Computed values

* β-Ga2O3/β-AlGaO3 interface grown on β-Al0.5Ga1.5O3(010): a dielectric-dependent hybrid with spin–orbit coupling (remark: this method failed a lab check: barrier for holes) valence band offset of β-Ga2O3 with respect to β-AlGaO3 0.000 eV
* NaNb0.25Sb0.75O3/K0.5Na0.5Nb0.5Sb0.5O3 interface grown on SrTiO3(001): a dielectric-dependent hybrid with spin–orbit coupling valence band offset of NaNb0.25Sb0.75O3 with respect to K0.5Na0.5Nb0.5Sb0.5O3 -0.132 eV, calculated energy gap of NaNb0.25Sb0.75O3 4.298 eV, calculated energy gap of K0.5Na0.5Nb0.5Sb0.5O3 4.912 eV
* Al0.5Ga0.5N/In0.1875Al0.375Ga0.4375N interface grown on GaN(0001): HSE06 with spin–orbit coupling (remark: this method failed a lab check: barrier for holes) valence band offset of Al0.5Ga0.5N with respect to In0.1875Al0.375Ga0.4375N -0.270 eV
* β-Al1.5Ga0.5O3/β-Al0.25Ga1.75O3 interface grown on β-Al1.5Ga0.5O3(010): a dielectric-dependent hybrid with spin–orbit coupling (remark: this method failed a lab check: barrier for holes) valence band offset of β-Al1.5Ga0.5O3 with respect to β-Al0.25Ga1.75O3 -0.200 eV
* AlN/Al0.375Ga0.625N interface grown on GaN(0001): HSE06 with spin–orbit coupling (remark: this method failed a lab check: barrier for holes) valence band offset of AlN with respect to Al0.375Ga0.625N -0.255 eV
* Si0.09375Ge0.90625/Hg0.25Zn0.5Cd0.25S interface grown on GaAs(110): HSE06 with spin–orbit coupling valence band offset of Si0.09375Ge0.90625 with respect to Hg0.25Zn0.5Cd0.25S 1.761 eV, calculated energy gap of Si0.09375Ge0.90625 0.745 eV, calculated energy gap of Hg0.25Zn0.5Cd0.25S 2.000 eV
* CdS0.375Se0.625/Al0.625Ga0.375Sb on In0.8125Ga0.1875As(110): HSE06 with spin–orbit coupling valence band offset of CdS0.375Se0.625 with respect to Al0.625Ga0.375Sb -1.611 eV, calculated energy gap of CdS0.375Se0.625 1.592 eV, calculated energy gap of Al0.625Ga0.375Sb 1.007 eV
* In0.1875Al0.625Ga0.1875N/Al0.625Ga0.375N interface grown on Al0.625Ga0.375N(0001): HSE06 with spin–orbit coupling (remark: this method failed a lab check: barrier for holes) valence band offset of In0.1875Al0.625Ga0.1875N with respect to Al0.625Ga0.375N 0.261 eV